DFT results

HgNa₂F₆ [Pnnm, #58] was studied in r²SCAN, where its magnitude of ms(Hg) with SOC equals 0.58 μB, its magnitude of ms(F) with SOC equals 0.23 μB and its net spin magnetic moment including spin–orbit interaction equals 1.96 μB per formula unit. Within r²SCAN+U+rVV10, HgCuCs₂Cl₆ [I4/mmm, #139] is found to have a magnitude of ms(Cu) with SOC of 0.54 μB. TlCeZnSe3 [Cmcm] was studied in r²SCAN+rVV10, where its magnitude of ms(Ce) with SOC equals 1.00 μB. Np₂ScLi₃Se₆ [C2/m, #12] was studied in r²SCAN, where its magnitude of ms(Np) with SOC equals 3.57 μB and its net spin magnetic moment including spin–orbit interaction equals 7.76 μB per formula unit.